First-principles data

LiNi4CuSi2 [P4/mmm, no. 123] | r²SCAN | unit cell volume: 84.24 Å³ | number of atoms in the cell: 8